Simulation summary

HfNiBi [Pmma]
functional: r2SCAN+rVV10
nearest-neighbour Ni–Ni distance: 2.45 Å
shortest Hf–Ni bond length: 2.64 Å
shortest Ni–Bi bond length: 2.70 Å

P$\bar{4}$3n Ag$_{3}$PO$_{4}$(100) on an I$\bar{4}$3m Ca$_{4}$Al$_{6}$O$_{13}$(100) substrate
functional: r2SCAN+rVV10 with HSE06 band edges
valence band offset ΔE$_{v}$ (positive if lower in Ca$_{4}$Al$_{6}$O$_{13}$): 1.15 eV
conduction band offset ΔE$_{c}$ (positive if lower in Ca$_{4}$Al$_{6}$O$_{13}$): -2.67 eV

Al$_{2}$AuCu$_{5}$ [Pbam]
functional: r2SCAN
nearest-neighbour Cu–Cu distance: 2.54 Å
shortest Cu–Al bond length: 2.55 Å
shortest Cu–Au bond length: 2.65 Å

AgMgSe$_{4}$Zn$_{2}$ [I$\bar{4}$2m], Hg on the Zn site, 1-in-8 replacement
functional: HSE06
electronic density of states near the Fermi level (within about 0.4 eV): 0.460 states/eV per atom

Co$_{2}$Mg$_{3}$Sc$_{2}$ [Cmmm]
functional: r2SCAN
stiffness matrix element C$_{44}$: 46.3 GPa
stiffness matrix element C$_{55}$: 54.3 GPa
stiffness matrix element C$_{66}$: 58.3 GPa

Au$_{4}$Ni [Immm], in the unit cell of PdAu$_{4}$
functional: MS0
calculated electronic band gap: 0.0 eV

Ga$_{2}$HgI$_{2}$ [R$\bar{3}$m]
functional: r2SCAN+rVV10
EFG V$_{zz}$ (Ga): -0.45 ×10²¹ V/m²
EFG asymmetry parameter η at the Ga site: 0.00
magnitude of the Ga quadrupole coupling constant: 1.85 MHz
highest zero-field quadrupole resonance frequency of the Ga nuclei: 0.925 MHz
EFG V$_{zz}$ (I): -12.3 ×10²¹ V/m²
EFG asymmetry parameter η at the I site: 0.00

CsNaIrCl6 [P312]
functional: r2SCAN+rVV10 shifted to the HSE06 gap
calculated absorption onset energy minus bandgap: 0.06 eV
direct absorption onset at α = 10 μm⁻¹: 1.54 eV
589 nm absorption coefficient due to k-conserving transitions: 0.00 per μm
ideal solar conversion efficiency of a 0.5 micron thick PV cell without phonon-assisted absorption: 21.7 %

Fe$_{4}$LaSi [Cmmm]
functional: r2SCAN
plasma energy ħω_p: 2.42 eV
v$_{F}$,rms: 2.51 ×10⁵ m/s
product of electrical resistivity ρ and carrier mean free path λ: 22.5 ×10⁻¹⁶ Ω m²
lowest plasma frequency ω$_{p}$: 1.79 eV
highest plasma frequency ω$_{p}$ in any direction: 3.10 eV
resistivity × MFP along the best axis: 14.2 ×10⁻¹⁶ Ω m²

TlAg(BF4)2 [R-3]
functional: HSE06
calculated electronic band gap: 5.8 eV

KNaSmTaO5 [P4/nmm], Mg on Sm's site, in the growth that favours it most
functional: r2SCAN with HSE06 band edges
energy of formation for net charge +1 with the electron chemical potential at the VBM: 1.76 eV
energy of formation for net charge 0 with the electron chemical potential at the VBM: 2.88 eV
energy of formation for net charge -1 with the electron chemical potential at the VBM: 3.82 eV

Cu$_{2}$InNi$_{2}$Sn [P$\bar{6}$m2]
functional: WC
remark: doubtful: it includes the strain energy of another functional's geometry
heat of formation: 0.0 eV atom⁻¹